{"formula": "B2O3", "sg": "P21/m", "xc": "r2SCAN", "modulus of rigidity [GPa]": 174, "Young's modulus E [GPa]": 423, "measured": "B2O3 (amorphous): shear modulus 6.8 GPa (glass, listed for glass transition range); B2O3 (amorphous, glass): Young's modulus 17.4 GPa (ultrasonic)"}
{"formula": "GaPt5", "sg": "C2/m, monoclinic", "xc": "r2SCAN", "modulus of rigidity [GPa]": 49.1, "Young's modulus E [GPa]": 138, "Poisson's ratio": 0.41, "ρ_calc [g cm⁻³]": 19.2, "B [GPa]": 247, "universal anisotropy index A^U": 1.2}
{"formula": "MnLa2O5", "sg": "P2_1/c, monoclinic", "xc": "r2SCAN+U", "modulus of rigidity [GPa]": 64.7, "Young's modulus E [GPa]": 167, "Poisson's ratio": 0.29, "ρ_calc [g cm⁻³]": 6.82, "B [GPa]": 128, "universal anisotropy index A^U": 0.92}
{"formula": "Mg4PdAl", "sg": "I422", "xc": "r2SCAN", "modulus of rigidity [GPa]": 17.5, "Young's modulus E [GPa]": 48.1, "Poisson's ratio": 0.37, "ρ_calc [g cm⁻³]": 3.27, "B [GPa]": 62.5, "universal anisotropy index A^U": 24}
{"formula": "Ta2AuSe6", "sg": "C2/m, monoclinic", "xc": "r2SCAN+rVV10", "modulus of rigidity [GPa]": 20.3, "Young's modulus E [GPa]": 52.1, "Poisson's ratio": 0.28, "ρ_calc [g cm⁻³]": 8.37, "B [GPa]": 31.3, "universal anisotropy index A^U": 4.5}
{"formula": "Sn2Mg3CuS8", "sg": "Imm2, orthorhombic", "xc": "r2SCAN", "modulus of rigidity [GPa]": 22.7, "Young's modulus E [GPa]": 61.4, "Poisson's ratio": 0.35, "ρ_calc [g cm⁻³]": 3.60, "B [GPa]": 69.0, "universal anisotropy index A^U": 0.47}
{"formula": "TcMo5Ge6Si6", "sg": "Cmm2, orthorhombic", "xc": "r2SCAN", "modulus of rigidity [GPa]": 138, "Young's modulus E [GPa]": 333}
{"formula": "Bi4Ca3Ba2", "sg": "P2_1/c, monoclinic", "xc": "r2SCAN+rVV10", "modulus of rigidity [GPa]": 22.1, "Young's modulus E [GPa]": 54.1, "Poisson's ratio": 0.23, "ρ_calc [g cm⁻³]": 6.38, "B [GPa]": 33.0, "universal anisotropy index A^U": 0.19}